PET-OMat corrected by r2SCAN, by thermodynamic integration run on CeTiGe (I4/mmm) finished: Tm (DFT-corrected potential) = 1690 K, ΔH_fus (DFT-corrected potential) = 75.0 kJ/mol, volume change on melting (DFT-corrected potential) = -1.4 %